Computed values

When CrRh6Zn (space group P4/mmm) is calculated with r²SCAN, the product of resistivity and electron mean free path along the least favourable axis is 12.0 ×10⁻¹⁶ Ω m².

When ZrPdSn (space group Pnma) is calculated with r²SCAN, the product of resistivity and electron mean free path along the least favourable axis is 220 ×10⁻¹⁶ Ω m².

When LiMgGe (space group Pmmn) is calculated with r²SCAN, the product of resistivity and electron mean free path along the least favourable axis is 275 ×10⁻¹⁶ Ω m².

When Pd3Se (space group Cmcm) is calculated with r²SCAN, the product of resistivity and electron mean free path along the least favourable axis is 17.8 ×10⁻¹⁶ Ω m².

We ran r2SCAN+rVV10 on Y8Sb3PTe4 (space group R-3m) and found that its product of resistivity and electron mean free path along the least favourable axis is 28.5 ×10⁻¹⁶ Ω m².

We ran r²SCAN on Sc5Si3 (space group I4/mcm) and found that its product of resistivity and electron mean free path along the least favourable axis is 36.6 ×10⁻¹⁶ Ω m² and its current spin polarisation P is 10 %.

When Ac2H5 (space group I41/amd) is calculated with r²SCAN, the product of resistivity and electron mean free path along the least favourable axis is 56.0 ×10⁻¹⁶ Ω m².

When tantalum hemicarbide (Ta2C) (space group Pnnm) is calculated with r²SCAN, the product of resistivity and electron mean free path along the least favourable axis is 26.5 ×10⁻¹⁶ Ω m².

We ran r²SCAN on Hf3Pd12Zn (space group P4/mmm) and found that its product of resistivity and electron mean free path along the least favourable axis is 43.5 ×10⁻¹⁶ Ω m².

When BaW6O18 (space group P6mm) is calculated with r2SCAN+U, the product of resistivity and electron mean free path along the least favourable axis is 51.5 ×10⁻¹⁶ Ω m² and the current spin polarisation P is 18 %.

We ran r²SCAN on Sr6AgIn5 (space group Cmmm) and found that its product of resistivity and electron mean free path along the least favourable axis is 20.3 ×10⁻¹⁶ Ω m².

We ran r²SCAN on Ag3Al5 (space group Amm2) and found that its product of resistivity and electron mean free path along the least favourable axis is 13.4 ×10⁻¹⁶ Ω m².